According to DFT-r2SCAN, hexagonal Ca2Sn in P6_3/mmc has a unit cell volume of 180.2 Å³, a number of formula units Z of 2 and a volume per atom of 30.03 Å³.
According to DFT-r2SCAN, cubic LiBa4B3N6 in Im-3m has a unit cell volume of 484.2 Å³ and a number of atoms in the cell of 28.
At the DFT-HSE06 level, CuPt-ordered InSb0.5As0.5 shows a unit cell volume (hexagonal axes) of 381.1 Å³, a number of atoms in the cell of 12 and a volume per atom of 31.75 Å³.
At the r2SCAN+D4 level, rhombohedral BiCdTe in R-3m shows a unit cell volume (hexagonal axes) of 617.0 Å³, a number of atoms in the cell of 18 and a volume per atom of 34.28 Å³.
At the DFT-r2SCAN level, monoclinic BaCaZnSe3 in Cm shows a unit cell volume (48 atoms) of 1376 Å³.
At the DFT-r2SCAN level, tetragonal Mn4Os2TlTe2 in I4/mmm shows a unit cell volume of 364.9 Å³ and a number of formula units Z of 2.
According to DFT-PBEsol, monoclinic CdPb3SSeTe2 in Cm has a unit cell volume of 483.8 Å³ and a number of atoms in the cell of 16.
At the BLYP level, tetragonal In4Al2Sb3As3 in P-4m2 shows a unit cell volume of 395.6 Å³, a number of formula units Z of 1 and a volume per atom of 32.96 Å³.
According to DFT-HSE06, Ti5Mo in P-3m1 has a unit cell volume (6 atoms) of 99.13 Å³.
According to DFT-r2SCAN, orthorhombic RbF·H2O in Pnma has a unit cell volume (20 atoms) of 276.2 Å³.
According to DFT-HSE06, Co4Ga3Pb in R-3m has a unit cell volume (hexagonal axes) of 313.6 Å³, a number of formula units Z of 3 and a volume per atom of 13.07 Å³.
At the MACE-MPA-0 (machine-learned potential) level, orthorhombic AlGa2As3 in Imm2 shows a unit cell volume (12 atoms) of 282.6 Å³.
At the r2SCAN+rVV10 level, La4Bi2Te in I-42d shows a unit cell volume (28 atoms) of 927.9 Å³.
At the DFT-r2SCAN level, orthorhombic W2ReBC in Cmcm shows a unit cell volume (20 atoms) of 229.4 Å³ and a volume per atom of 11.47 Å³.
According to DFT-r2SCAN, trigonal TaMo2 in P-3m1 has a unit cell volume (Z = 1) of 48.93 Å³.
According to DFT-r2SCAN, rhombohedral RbHClF in R3m has a unit cell volume (hexagonal axes) of 326.4 Å³ and a number of formula units Z of 3.
At the DFT-PBEsol level, orthorhombic Cr3Co in Immm shows a unit cell volume of 87.53 Å³ and a number of formula units Z of 2.
At the CHGNet 0.3.0 (machine-learned potential) level, thortveitite (Sc2Si2O7) in C2/m shows a unit cell volume of 260.0 Å³, a number of atoms in the cell of 22 and a volume per atom of 11.82 Å³.
At the DFT-r2SCAN level, rhombohedral CaNi3 in R-3m shows a unit cell volume (hexagonal axes, Z = 9) of 510.1 Å³.
According to Stillinger-Weber (force field), trigonal ordered Cd0.5Zn0.5Te in P3m1 has a unit cell volume of 124.1 Å³ and a number of atoms in the cell of 4.
According to DFT-r2SCAN, NaGe3P3 in Pmc21 has a unit cell volume (Z = 2) of 318.9 Å³.
According to DFT-PBEsol, orthorhombic Ta3MgN in Cmcm has a unit cell volume (20 atoms) of 306.0 Å³.
According to r2SCAN+D4, HgGa2Se2 in R-3m has a unit cell volume (hexagonal axes) of 401.4 Å³ and a number of atoms in the cell of 15.
At the DFT-HSE06 level, tetragonal LiSr2CuO4 in P4/mmm shows a unit cell volume (Z = 1) of 104.6 Å³.